First-principles data

Task: estimate the r2SCAN+rVV10 with HSE06 band edges result for a substitutional Sm impurity at the Bi site in Bi2Se2S [R3m] (3a site (0, 0, 0.2), most favorable growth conditions for the defect).
Answer: ΔEf(q = +2) with the Fermi energy at the VBM 0.88 eV and ΔEf(q = 0) with the Fermi energy at the VBM 0.40 eV

Task: estimate the r2SCAN+rVV10 with HSE06 band edges result for a substitutional Si impurity at the N site in C12H16CaK2N12O16 [C2/m] (8j site at (0.1, 0.27, 0.59), in equilibrium with the host's decomposition products) (remark: further charges may be stable).
Answer: ΔEf(q = +2) with the Fermi energy at the VBM 4.43 eV, ΔEf(q = +1) with the Fermi energy at the VBM 5.66 eV, ΔEf(q = 0) with the Fermi energy at the VBM 9.20 eV and ΔEf(q = -1) with the Fermi energy at the VBM 12.94 eV